First-principles data

| Crystal | Symmetry | Method | Result |
|---|---|---|---|
| Li2NiPdH6 | Fm-3m, cubic | r2SCAN | absorptive part of the interband relative permittivity at 0.5 eV 83; absorptive part of the interband relative permittivity at 0.75 eV 20; absorptive part of the interband relative permittivity at 1 eV 11; absorptive part of the interband relative permittivity at 1.25 eV 8.2; absorptive part of the interband relative permittivity at 1.5 eV 7.4; absorptive part of the interband relative permittivity at 2 eV 15 |
| SrPdCu | Imma, orthorhombic | r2SCAN | absorptive part of the interband relative permittivity at 3 eV 8.7; absorptive part of the interband relative permittivity at 5 eV 5.6 |
| Ca3BiTe4 | I4/mmm, tetragonal | r²SCAN+rVV10 | absorptive part of the interband relative permittivity at 3 eV 3.8; absorptive part of the interband relative permittivity at 5 eV 8.2 |
| PdPtZn | Cmcm | r2SCAN | absorptive part of the interband relative permittivity at 0.5 eV 34; absorptive part of the interband relative permittivity at 0.75 eV 23; absorptive part of the interband relative permittivity at 1 eV 20; absorptive part of the interband relative permittivity at 1.25 eV 19; absorptive part of the interband relative permittivity at 1.5 eV 18; absorptive part of the interband relative permittivity at 2 eV 16 |